Computed values

| Formula | Space group | Method | Remark | Result |
|---|---|---|---|---|
| tetragonal SrCoNiSi$_2$ | I-4m2, tetragonal | DFT-r2SCAN | - | energy above hull 15 meV/atom; cohesive energy 4.61 eV/atom; states at Fermi level 0.40 per eV per atom; unenhanced Sommerfeld coefficient 4.75 mJ/(mol K²); density 5.19 g/cm³ |
| monoclinic Ce$_3$Pr$_2$TbN$_6$ | C2/m, monoclinic | DFT-r2SCAN | - | energy above hull 10 meV/atom; states at Fermi level 0.52 per eV per atom; unenhanced Sommerfeld coefficient 14.6 mJ/(mol K²); density 7.94 g/cm³; net moment without the 4f moments of Pr and Tb 0.00 μB per formula unit |
| orthorhombic Ba$_8$Pd$_3$Au$_2$ | Cmmm, orthorhombic | DFT-r2SCAN | - | energy above hull 34 meV/atom; cohesive energy 3.25 eV/atom; states at Fermi level 0.62 per eV per atom; unenhanced Sommerfeld coefficient 19.1 mJ/(mol K²); density 6.24 g/cm³; formation energy with spin-orbit coupling -0.519 eV/atom |
| Pd3Pt2Zn2 | C2/m | DFT-r2SCAN | - | energy above hull 49 meV/atom; cohesive energy 4.17 eV/atom; states at Fermi level 0.54 per eV per atom; unenhanced Sommerfeld coefficient 8.96 mJ/(mol K²); density 13.69 g/cm³; formation energy with spin-orbit coupling -0.357 eV/atom |
| LiEr3Hg2 | Cmmm | DFT-r2SCAN | 4f levels left out | energy above hull 53 meV/atom; states at Fermi level 0.93 per eV per atom; unenhanced Sommerfeld coefficient 13.14 mJ/(mol K²); density 10.37 g/cm³; formation energy with spin-orbit coupling -0.419 eV/atom |
| monoclinic In$_2$Ga$_3$Bi | C2/m, monoclinic | DFT-r2SCAN | - | energy above hull 112 meV/atom; cohesive energy 2.52 eV/atom; states at Fermi level 0.38 per eV per atom; unenhanced Sommerfeld coefficient 5.34 mJ/(mol K²); density 7.00 g/cm³; formation energy with spin-orbit coupling 0.087 eV/atom |
| tetragonal Hf$_4$CoP | P4/mcc, tetragonal | DFT-r2SCAN | - | energy above hull 101 meV/atom; cohesive energy 6.20 eV/atom; states at Fermi level 0.86 per eV per atom; unenhanced Sommerfeld coefficient 12.24 mJ/(mol K²); density 12.49 g/cm³; formation energy with spin-orbit coupling -0.615 eV/atom |
| hexagonal La$_2$Ni$_2$AsP | P-6m2, hexagonal | DFT-r2SCAN | - | energy above hull 30 meV/atom; cohesive energy 5.12 eV/atom; states at Fermi level 0.35 per eV per atom; unenhanced Sommerfeld coefficient 4.98 mJ/(mol K²); density 6.98 g/cm³ |
| tetragonal Fe$_2$CoPdN | P4/mmm, tetragonal | DFT-r2SCAN | - | energy above hull 31 meV/atom; cohesive energy 4.73 eV/atom; states at Fermi level 0.53 per eV per atom; unenhanced Sommerfeld coefficient 6.25 mJ/(mol K²); density 8.59 g/cm³ |
| tetragonal Ba$_{10}$Sb$_4$O$_3$ | I4/mmm, tetragonal | r2SCAN+rVV10 | - | energy above hull 21 meV/atom; cohesive energy 4.28 eV/atom; states at Fermi level 0.42 per eV per atom; unenhanced Sommerfeld coefficient 16.7 mJ/(mol K²); density 5.65 g/cm³; formation energy with spin-orbit coupling -1.807 eV/atom |
| monoclinic Pd$_8$GaSi$_2$ | C2/m, monoclinic | DFT-r2SCAN | - | energy above hull 34 meV/atom; cohesive energy 4.67 eV/atom; states at Fermi level 0.37 per eV per atom; unenhanced Sommerfeld coefficient 9.6 mJ/(mol K²); density 10.09 g/cm³ |
| Y2Cu2Sn | P4/mbm | DFT-r2SCAN | - | energy above hull 55 meV/atom; cohesive energy 4.35 eV/atom; states at Fermi level 0.54 per eV per atom; unenhanced Sommerfeld coefficient 6.40 mJ/(mol K²); density 6.71 g/cm³; formation energy with spin-orbit coupling -0.493 eV/atom |